Simulation summary

- amorphous 62.1SiO2–24.2La2O3–13.7ZrO2 (mol%): r2SCAN+rVV10 (remark: a learned potential made the glass; this method failed its lab check; its conductivities tend to be low) kAF (T = 300 K) 0.632 W m-1 K-1, thermal diffusivity a (T = 300 K) 0.312 mm²/s
- amorphous N55Si30B15 (ρ = 2.854 g/cm³): r2SCAN+rVV10 (remark: a learned potential made the glass; this method failed its lab check; its conductivities tend to be low) kAF (T = 300 K) 1.43 W m-1 K-1, thermal diffusivity a (T = 300 K) 0.693 mm²/s
- amorphous 61SnO2-39ZnO (mol%): r2SCAN+rVV10 (remark: a learned potential made the glass; this method failed its lab check; its conductivities tend to be low) kAF (T = 300 K) 0.815 W m-1 K-1, thermal diffusivity a (T = 300 K) 0.316 mm²/s
- amorphous Zn38Ga35In27 oxide: r2SCAN+rVV10 (remark: a learned potential made the glass; this method failed its lab check; its conductivities tend to be low) kAF (T = 300 K) 0.772 W m-1 K-1, thermal diffusivity a (T = 300 K) 0.299 mm²/s